Calculated properties

monoclinic Rb2AgAu3I8 (rubidium silver gold iodide) (C2/c, no. 15)
functional: r2SCAN+rVV10
splitting of the top two valence bands: 0.05 eV

trigonal TlCdFeF6 (thallium cadmium iron fluoride) (P-31c, no. 163)
functional: r2SCAN+U
cell volume per atom: 17.7 Å^3/atom

rhombohedral Zn4HgSe2Te3 (R3m, no. 160), +1.2% uniaxial strain along [11-20]
functional: PBEsol
lowest Γ-point phonon frequency excluding acoustic modes (imaginary reported as negative): 19.00 cm-1

tetragonal ScTi2Pt9 intermetallic (P4/mmm, no. 123)
functional: r2SCAN
reflectance at a wavelength of 450 nm: 61 %
reflectance at a wavelength of 550 nm: 63 %
reflectance at a wavelength of 633 nm: 59 %
reflectance at a wavelength of 650 nm: 59 %

V2Ni5Pt5 (C2/m)
functional: r2SCAN
DOS at EF with SOC: 0.90 per eV per atom
cohesion energy calculated with SO coupling: 5.13 eV/atom

tetragonal ZrSiO4 (zirconium(IV) silicate) (I41/amd, no. 141), substitutional aluminum on the zirconium site (Al_Zr), in the growth that favours it most
functional: r2SCAN with HSE06 band edges
midgap formation energy: 1.69 eV

orthorhombic DyCuS2 (dysprosium copper sulfide) (Pnma, no. 62)
functional: r2SCAN
low-frequency dielectric constant: 14.8

tetragonal GaBi (gallium bismide) (P4/nmm, no. 129)
functional: r2SCAN+rVV10
Ga 4s orbital occupancy per atom: 1.4
occupied Ga 4s band center relative to the Fermi level: -5.49 eV
Ga 4p orbital occupancy per atom: 1.8
Bi 6s orbital occupancy per atom: 1.8
occupied Bi 6s band center relative to the Fermi level: -10.63 eV
Bi 6p orbital occupancy per atom: 3.0

Ru5Si3(100) [Pbam]/magnesium bromide (0001) [P-3m1]
functional: r2SCAN+rVV10
remark: this method failed a lab check: work of separation
separation work: 0.521 J/m²

tetragonal BaNa2GeO4 (I-42m, no. 121), (001) face
functional: r2SCAN
surface formation energy: 0.86 J/m²

Sc2Se3 (Immm)
functional: PET-OMat-S (machine-learned potential)
lowest Γ-point phonon frequency excluding acoustic modes (imaginary reported as negative): 56.62 cm-1

tetragonal Ti2Ir3Zn intermetallic (P4/mmm, no. 123)
functional: r2SCAN
ε2 at 0.5 eV excluding the intraband (Drude) term: 19
ε2 at 0.75 eV excluding the intraband (Drude) term: 20
ε2 at 1 eV excluding the intraband (Drude) term: 20
ε2 at 1.25 eV excluding the intraband (Drude) term: 25
ε2 at 1.5 eV excluding the intraband (Drude) term: 29
ε2 at 2 eV excluding the intraband (Drude) term: 22